Computed values

Zn4Au7Pt in P-1, #2 | r²SCAN | per-atom electron population of the occupied Pt(5d) states 9.3 | normalized first moment of the occupied Pt 5d projected density of states about EF -3.28 eV | per-atom electron population of the occupied Au(5d) states 9.8 | normalized first moment of the occupied Au 5d projected density of states about EF -4.61 eV | per-atom electron population of the occupied Zn(3d) states 10 | normalized first moment of the occupied Zn 3d projected density of states about EF -7.67 eV
Ga4Ba3O9 in P-1, #2 | r²SCAN | per-atom electron population of the occupied O(2p) states 5.1 | occupied O 2p band centre relative to the VBM -1.54 eV
V5IrTe12 in Cm, #8 | r²SCAN+rVV10 | per-atom electron population of the occupied Ir(5d) states 8.1 | normalized first moment of the occupied Ir 5d projected density of states about EF -3.08 eV | per-atom electron population of the occupied V(3d) states 3.9 | normalized first moment of the occupied V 3d projected density of states about EF -1.73 eV | per-atom electron population of the occupied Te(5s) states 1.9 | normalized first moment of the occupied Te 5s projected density of states about EF -11.23 eV
ZnRh2 in Cm, #8 | r²SCAN | per-atom electron population of the occupied Rh(4d) states 8.4 | normalized first moment of the occupied Rh 4d projected density of states about EF -2.71 eV | per-atom electron population of the occupied Zn(3d) states 10 | normalized first moment of the occupied Zn 3d projected density of states about EF -7.21 eV
La6GeBi2Te3 in C2/m, #12 | r²SCAN+rVV10 | per-atom electron population of the occupied La(5d) states 2.0 | per-atom electron population of the occupied La(4f) states 0.2 | normalized first moment of the occupied La 4f projected density of states about EF -1.93 eV | per-atom electron population of the occupied Ge(4s) states 1.4 | normalized first moment of the occupied Ge 4s projected density of states about EF -7.69 eV | per-atom electron population of the occupied Ge(4p) states 3.1
AgLa2O2 in I4/mmm, #139 | r²SCAN | per-atom electron population of the occupied Ag(4d) states 9.8 | normalized first moment of the occupied Ag 4d projected density of states about EF -4.79 eV | per-atom electron population of the occupied La(5d) states 1.4 | normalized first moment of the occupied La 5d projected density of states about EF -4.26 eV | per-atom electron population of the occupied La(4f) states 0.2 | normalized first moment of the occupied La 4f projected density of states about EF -4.19 eV
AlNb2Sc in P4/mmm, #123 | r²SCAN | per-atom electron population of the occupied Sc(3d) states 1.8 | normalized first moment of the occupied Sc 3d projected density of states about EF -1.58 eV | per-atom electron population of the occupied Nb(4d) states 4.3 | normalized first moment of the occupied Nb 4d projected density of states about EF -1.68 eV | per-atom electron population of the occupied Al(3p) states 2.4 | normalized first moment of the occupied Al 3p projected density of states about EF -2.33 eV
AuZrHfN in Cmcm, #63 | r²SCAN | per-atom electron population of the occupied N(2p) states 4.1 | normalized first moment of the occupied N 2p projected density of states about EF -5.44 eV